DFT results

Q: What does r2SCAN+rVV10 give for PrLuO3 (Pnma)?
A: The density is 8.41 g/cm3 and the energy relative to competing phases is -11 meV per atom.

Q: What does DFT (r2SCAN) give for Ti2V4Al3C3 (C2/c)?
A: The unscreened Drude plasma energy is 2.80 eV, the minimum unscreened plasma energy over polarizations is 1.86 eV, the lowest plasmon energy is 18.09 eV, the absorptance averaged over the solar spectrum in the opaque limit is 48 %, the luminous transmittance of a 10 nm thick film is 25 % and the width of the energy range where the principal components of Re ε differ in sign is 0.00 eV.

Task: estimate the DFT (r2SCAN) result for Sc3PdZn8 (R3m).
Answer: unscreened Drude plasma energy 3.28 eV, minimum unscreened plasma energy over polarizations 3.05 eV, lowest plasmon energy 13.37 eV, plasmonic figure of merit −ε′/ε″ at 633 nm 0.35, absorptance averaged over the solar spectrum in the opaque limit 39 % and luminous transmittance of a 10 nm thick film 30 %

Task: estimate the DFT (r2SCAN) result for Co2NiAl3 (P4/mmm).
Answer: electric field gradient V_zz at Co -1.03 ×10²¹ V/m², (V_xx − V_yy)/V_zz at the Co site 0.13, magnitude of C_Q(Co) 10.5 MHz, frequency of the uppermost Co NQR line 2.24 MHz, electric field gradient V_zz at Ni -0.40 ×10²¹ V/m² and (V_xx − V_yy)/V_zz at the Ni site 0.33

Q: What does DFT (r2SCAN) give for Pd4Ag3Sn (I4/mmm)?
A: The Sn 5p orbital occupancy per atom is 2.6 and the band center ε_5p − E_F of occupied Sn states is -4.03 eV.

Task: estimate the r2SCAN+rVV10 shifted to the HSE06 gap result for BaZnMnSe3 (Cmcm).
Answer: static refractive index n(0) 2.50, high-frequency relative permittivity 6.24, refractive index at 589 nm 2.65, long-wavelength refractive-index anisotropy 0.058, double refraction for 589 nm light 0.074 and energy at which direct absorption first reaches 1 per micrometre 3.02 eV

Q: What does DFT (r2SCAN) give for Tm2OS2 (P2_1/c)?
A: The formation energy is -3.0 eV per atom.

Q: What does DFT (r2SCAN) give for CaGd2Te4 (I-42d)?
A: The density is 6.74 g/cm3, the energy relative to competing phases is 70 meV per atom and the cohesive energy per atom is 4.41 eV per atom.

Task: estimate the r2SCAN+rVV10 result for LiBaSb (P6_3/mmc).
Answer: root-mean-square displacement of Li along one axis at 0 K 0.096 Å, root-mean-square displacement of Ba along one axis at 0 K 0.042 Å and root-mean-square displacement of Sb along one axis at 0 K 0.042 Å

Q: What does DFT (r2SCAN) give for Hf3Ge (P42/n)?
A: The formation energy is -0.5 eV per atom.

Task: estimate the PBEsol+D3(BJ) result for a neutral gallium monovacancy (VGa) (site 1 of 2) in In2GaP3 (R3) (24-atom cell) (remark: doubtful: the moment doesn't fit the electron count, so bands are partly filled on this k-mesh).
Answer: calculated widest gap in the density of states around E_F 0.455 eV and calculated energy separation between the highest filled and lowest empty states 0.000 eV

Task: estimate the r2SCAN+rVV10 result for monolayer WSi2N4 on Ir(111).
Answer: unrelaxed W_sep 0.501 J/m^2, vertical distance between the monolayer and the surface 3.27 Å, WF of the contact 5.59 eV and vacuum level shift on adding the 2D layer -0.926 eV